{"formula": "trirutile Ta2VO6", "case": "gap: HSE06, wavelength: 193, period: 100, width: 30, height: 150", "xc": "an index that was given by hand", "remark": "with an index that was given by hand", "wire grid polarizer contrast ratio at 193 nm [dB]": 45.0, "TM transmittance of the wire-grid polarizer at 193 nm [%]": 28, "thin-film refractive index (n) at λ = 193 nm": 2.18, "film k at 193 nm": 1.12}
{"formula": "BaGaGe", "sg": "#156", "xc": "r²SCAN", "E_f [eV per atom]": -0.64}
{"formula": "BaPtAuIn", "sg": "R3m", "xc": "r²SCAN", "absolute value of eQV_zz/h at the indium nucleus [MHz]": 372, "highest In NQR frequency [MHz]": 62.0}
{"formula": "Ba6Sr3Mg", "sg": "#11", "xc": "r²SCAN", "first-neighbor distance r(Ba–Ba) [Å]": 4.05, "NN Ba–Sr separation [Å]": 4.10, "NN Sr–Mg separation [Å]": 4.12}
{"formula": "AgRhTeO6", "sg": "#163", "xc": "r²SCAN", "elastic constant C11 [GPa]": 240, "elastic constant C12 [GPa]": 126, "elastic constant C13 [GPa]": 45.7, "elastic constant C33 [GPa]": 84.2, "elastic constant C44 [GPa]": 7.0, "elastic constant C15 [GPa]": -10.3}
{"formula": "LiNiSi4O10", "sg": "#13", "xc": "r²SCAN+U", "magnetic moment per atom [μB/atom]": 0.00}
{"formula": "BaIrRhP2", "sg": "#119", "xc": "HSE06", "density of states within about 0.2 eV of the Fermi energy [states/eV per atom]": 0.403, "G_Hill [GPa]": 61.40, "Young's modulus (Voigt–Reuss–Hill average) [GPa]": 154.6, "elastic stiffness coefficient c11 [GPa]": 240.4, "elastic stiffness coefficient c12 [GPa]": 100.6, "elastic stiffness coefficient c13 [GPa]": 50.97}
{"formula": "AlInS3", "sg": "R3m", "case": "on the lattice of AlInSe3", "xc": "ωB97X", "computed direct gap Eg,dir [eV]": 6.910}
{"formula": "WNi8", "sg": "#139", "xc": "r²SCAN", "spontaneous magnetization [T]": 0.19, "degree of spin polarisation at the Fermi energy [%]": -54}
{"formula": "2H-WSe2", "sg": "P63/mmc", "case": "Ta on W's site next to a vacancy of Se", "xc": "HSE06", "pairing energy (> 0 is attractive) for EF at the VBM [eV]": 0.09, "pairing energy (> 0 is attractive) for EF at midgap [eV]": 0.09, "pairing energy (> 0 is attractive) for EF at the CBM [eV]": -0.21, "pairing energy (> 0 is attractive) for neutral pair from neutral constituents [eV]": 0.09}
{"formula": "La3YO4F4", "sg": "I4mm", "xc": "r²SCAN", "orientationally averaged electronic relative permittivity εr,∞": 3.350, "long-wavelength index of refraction (isotropic average)": 1.830, "optical anisotropy Δn (ne − no)": -0.113}
{"formula": "LaRh4As3", "sg": "#123", "xc": "r²SCAN", "plasma frequency ωp [eV]": 3.32, "root-mean-square Fermi velocity [×10⁵ m/s]": 4.09, "bulk resistivity × electron mean free path [×10⁻¹⁶ Ω m²]": 19.5, "ωp,min [eV]": 3.06, "largest principal value of ωp [eV]": 3.44, "ρλ along the most favorable axis [×10⁻¹⁶ Ω m²]": 18.1}
{"formula": "ScNb4Te8", "sg": "#194", "xc": "r²SCAN+rVV10", "worst-axis ρ0λ [×10⁻¹⁶ Ω m²]": 93.7}
{"formula": "Ag2Zn4Ga", "sg": "#12", "xc": "r²SCAN", "Re εr at 633 nm wavelength": -16, "Im(ε) at 633 nm": 29}
{"formula": "zirconium pentatelluride (ZrTe5)", "sg": "#63", "case": "at 600 K", "xc": "r²SCAN+rVV10", "median free path ℓ of the phonons that carry heat [nm]": 8.7, "median velocity of the phonons responsible for heat conduction [km/s]": 1.6, "median lifetime of heat-carrying phonons [ps]": 5.5}
{"formula": "Fm-3m Na2O(110) on I-42d ZnSiAs2(110)", "xc": "r²SCAN+rVV10 with HSE06 band edges", "valence band discontinuity ΔEv (positive if higher in Na2O) [eV]": -2.98, "conduction band discontinuity ΔEc (positive if higher in Na2O) [eV]": -1.08}